First-principles data

BaLaZn2Si2 in P-3m1, +2% biaxial strain in the (0001) plane by DFT (PBEsol) => lowest optical phonon at the zone centre (negative if imaginary) 71.17 cm⁻¹
C10H6Br6N2O2 in P-1 by SevenNet-0+D3(BJ) (machine-learned potential) (remark: doubtful: it relaxed to a cell whose proportions differ from the given one's by over 8%) => lowest optical phonon at the zone centre (negative if imaginary) 27.17 cm⁻¹
ZrTaFe2 in P4/mmm by SevenNet-0 (machine-learned potential) => lowest optical phonon at the zone centre (negative if imaginary) 73.56 cm⁻¹
MgHgZn2S4 in P3m1 by DFT (PBEsol) => lowest optical phonon at the zone centre (negative if imaginary) 27.34 cm⁻¹
CsHF in C2/m, +1.5% uniaxial strain along [100] by DFT (PBEsol) => lowest optical phonon at the zone centre (negative if imaginary) 35.25 cm⁻¹, mean electronic relative permittivity 2.181, long-wavelength refractive index (mean over directions) 1.477
CaSnS2 in P4/mmm, on the lattice of CaSnSe2 by DFT (PBEsol) => lowest optical phonon at the zone centre (negative if imaginary) -90.56 cm⁻¹
Mn in R-3m, +2% biaxial strain in the (0001) plane, other dimensions held by DFT (r2SCAN) => lowest optical phonon at the zone centre (negative if imaginary) 95.87 cm⁻¹
InAl2As3 in Imm2, -3.6% biaxial strain in the (001) plane by GFN1-xTB (tight binding) => lowest optical phonon at the zone centre (negative if imaginary) -36.89 cm⁻¹
RbAu3Si in R3m, +1.5% biaxial strain in the (11-20) plane, other dimensions held by DFT (r2SCAN) => lowest optical phonon at the zone centre (negative if imaginary) 47.23 cm⁻¹
MgNi2 in Pnma by PET-OMat-S (machine-learned potential) => lowest optical phonon at the zone centre (negative if imaginary) 75.20 cm⁻¹
CaS3 in Aea2 by vdW-DF3-opt2 => lowest optical phonon at the zone centre (negative if imaginary) -49.55 cm⁻¹
stannite-type CuMn2InSe4 in I-42m by SevenNet-0 (machine-learned potential) => lowest optical phonon at the zone centre (negative if imaginary) 47.38 cm⁻¹
MoSiGe in P3212, at 6 GPa by hybrid DFT (HSE06) => lowest optical phonon at the zone centre (negative if imaginary) 161.9 cm⁻¹
Ir3Sn2Pb in R32 by DFT (r2SCAN) => lowest optical phonon at the zone centre (negative if imaginary) 55.76 cm⁻¹
HfTa2WO10 in P4mm, +3.6% shear strain between [110] and [001] by hybrid DFT (HSE06) => lowest optical phonon at the zone centre (negative if imaginary) 49.76 cm⁻¹
Hf2InN in R3m by PET-OMAD-S (machine-learned potential) => lowest optical phonon at the zone centre (negative if imaginary) 71.36 cm⁻¹
RuAu in P-3m1 by PET-OMAD-S (machine-learned potential) => lowest optical phonon at the zone centre (negative if imaginary) 40.88 cm⁻¹
CdAlB4 in Immm by DFT (PBEsol) => lowest optical phonon at the zone centre (negative if imaginary) 128.7 cm⁻¹, electron-phonon coupling constant λ 0.392, electrons' mean free path at 300 K 21.36 nm
LiIn2SbTe2 in I-4m2, -1.5% biaxial strain in the (110) plane by PET-OMAD-S (machine-learned potential) => lowest optical phonon at the zone centre (negative if imaginary) 34.37 cm⁻¹
BaSi2 in P6/mmm by PBEsol+U => lowest optical phonon at the zone centre (negative if imaginary) -82.55 cm⁻¹
Fe6ZnSi in P4/mmm by PET-OMat-S (machine-learned potential) => lowest optical phonon at the zone centre (negative if imaginary) 76.59 cm⁻¹
BaCaTe2 in P63/mmc by DFT (r2SCAN) => lowest optical phonon at the zone centre (negative if imaginary) 45.17 cm⁻¹, mean lattice thermal conductivity at 300 K 3.047 W/(m K), lattice thermal conductivity across the c axis at 300 K 2.890 W/(m K), lattice thermal conductivity along the c axis at 300 K 3.362 W/(m K), mean lattice thermal conductivity at 300 K with a single isotope of each element 3.104 W/(m K)
Na3MnH6 in R-3, -3.6% biaxial strain in the (11-20) plane by DFT (r2SCAN) => lowest optical phonon at the zone centre (negative if imaginary) 110.0 cm⁻¹
BaZnSn in C2/m by PET-OMat-S (machine-learned potential) => lowest optical phonon at the zone centre (negative if imaginary) 48.41 cm⁻¹